Q: What does r2SCAN give for Hf26Nb2Mo4C19N13 (space group P4/mmm)?
A: The total magnetic moment is 0.00 μB per formula unit.

Q: What does PBEsol give for Fe2Pt3Co (space group No. 123) (remark: another spin order may be lower)?
A: The net moment m per formula unit is 8.70 μB.

Task: estimate the r2SCAN result for Ti3InN (space group No. 221).
Answer: net magnetic moment 0.00 μB per formula unit

Q: What does r2SCAN give for Y2RuO6 (space group No. 14)?
A: The total spin moment is 0.00 μB per formula unit.

Q: What does PBE give for GaMn (space group No. 221) (remark: not the ground state)?
A: The net moment is 0.00 μB/formula unit.

Q: What does r2SCAN give for CuIn3P2Te2 (space group No. 115)?
A: The total spin moment is 0.00 μB per formula unit.

Task: estimate the r²SCAN+U result for high-pressure VPP.
Answer: net moment m per formula unit 0.00 μB

Q: What does r²SCAN+rVV10 give for wurtzite AlSb (space group P63mc)?
A: The total magnetic moment is 0.00 μB per formula unit.

Task: estimate the LDA result for Fe7Ge4 (space group No. 187).
Answer: total spin moment 11.72 μB/formula unit

Task: estimate the r2SCAN result for Ba4IrO6 (space group No. 167).
Answer: magnetic moment 0.00 μB/formula unit

Q: What does r²SCAN+D3(BJ) give for Ta2CrS5Se (space group Cm)?
A: The M_tot is 2.00 μB per formula unit.

Task: estimate the r2SCAN result for Ca3Mg3Ni4O12 (space group No. 65) (remark: another spin order may be lower).
Answer: net moment per formula unit 4.00 μB